First-principles data

Calculations on RbNaO (P4/nmm) with the Bethe-Salpeter equation (on r2SCAN's bands) yield an Eb^BSE (lowest singlet exciton) of 0.513 eV, an E(first bright exciton) − E(S1) of 0.000 meV, a total oscillator strength of the lowest bright exciton of 1.82 per nm³ and a first bright exciton's oscillator strength in its most strongly absorbed polarisation of 2.7 per nm³.
With the Bethe-Salpeter equation (on r2SCAN's bands), we obtain for L-Mg2NF (gap: HSE06) an Eb^BSE (lowest singlet exciton) of 0.368 eV, an E(first bright exciton) − E(S1) of 0.000 meV, a total oscillator strength of the lowest bright exciton of 0.66 per nm³, a first bright exciton's oscillator strength in its most strongly absorbed polarisation of 2.0 per nm³ and a singlet–triplet exchange splitting of the lowest exciton of 50.6 meV.